DFT results

Experiment gives FeTi (Pm-3m) a heat capacity of 46.75 J/(mol K) (298 K) and a standard entropy of 52.72 J/(mol K) (298 K). We ran DFT-PBEsol on FeTi (R-3m) and found that its mean linear thermal expansion coefficient at 300 K is 7.363 10⁻⁶/K, its mean Grüneisen parameter at 300 K is 1.537, its heat capacity at constant pressure at 300 K is 45.48 J/(mol K) and its entropy at 298.15 K is 48.14 J/(mol K).